crystal	symmetry	functional	E<sub>onset</sub> (direct absorption, α = 10/μm) [eV]	589 nm absorption coefficient due to k-conserving transitions [per μm]	ideal solar conversion efficiency of a 0.5 micron thick PV cell without phonon-assisted absorption [%]
cubic Pb2ScTaO6	Fm-3m	r2SCAN shifted to the HSE06 gap	4.40	0.00	0.6
Ag<sub>2</sub>MoO<sub>4</sub>	Fd-3m, #227	r2SCAN shifted to the HSE06 gap	4.14	0.00	0.0
CaCu<sub>3</sub>Cr<sub>2</sub>Sb<sub>2</sub>O<sub>12</sub>	Pn-3, #201	r2SCAN+U shifted to the HSE06 gap	4.01	0.00	2.0